Computed values

Formula & Space group & Functional & Remark & Result \\
\hline
Cs2ReF6 & P-3m1 & AM05 & other calculations of this phase find no net moment & magnetic moment 3.00 μB per formula unit \\
YZn3 & Pnma & r²SCAN+rVV10 & - & net moment per formula unit 0.00 μB \\
Ni$_2$FeTe$_4$ & C2/m & r2SCAN meta-GGA & - & net magnetic moment 1.52 μB per formula unit \\
CoFeCaSiGe & P4mm & vdW-DF2 & another spin order may be lower & magnetic moment per formula unit 0.84 μB \\
InFeCa & I4/mmm & r2SCAN meta-GGA & - & magnetic moment per formula unit 2.71 μB \\
AuKC$_2$ & P4/mmm & r2SCAN meta-GGA & - & magnetic moment per formula unit 0.00 μB \\
PtNi$_2$Co & P2/m & optB88-vdW & another spin order may be lower & total magnetic moment 3.26 μB per formula unit \\
Zn$_6$RhCa$_2$ & P-3m1 & r2SCAN meta-GGA & - & total spin moment 0.00 μB per formula unit \\